Calculated properties

compound, space group, case, theory, remark, result
wurtzite aluminum nitride, -, Li_{Al}, HSE06, -, total magnetisation (charge state 0) 2 μB; total magnetisation (charge state -1) 1 μB; total magnetisation (charge state -2) 0 μB
cubic Sc2O3, Ia-3, Zr on Sc's site next to a vacancy of Sc, HSE06, the host may rearrange around Zr_Sc–v_Sc(+2), total magnetisation (charge state +2) 2 μB
4H-silicon carbide, P63mc, P_{C}-C_{i}, HSE06, P_C–C_i(0) is lower with its parts further apart, total magnetisation (charge state 0) 1 μB
silicon-I, -, B_{Si}-Co_{i}, HSE06, -, total magnetisation (charge state 0) 2 μB
monoclinic hafnia, -, Mg_{Hf}-Si_{Hf}, HSE06, the host may rearrange around Mg_Hf–Si_Hf(0), total magnetisation (charge state 0) 0 μB
periclase (magnesium oxide), -, V_{O}-H_{i}, HSE06, the atom fills the vacancy, total magnetisation (charge state +1) 0 μB
α-tin monoxide, -, K_{Sn}-Y_{Sn}, HSE06, -, total magnetisation (charge state 0) 0 μB
corundum (aluminum oxide), -, C_{O}-Cu_{i}, HSE06, the host may rearrange around C_O–Cu_i(-3); a level of C_O–Cu_i may be missing, total magnetisation (charge state -3) 0 μB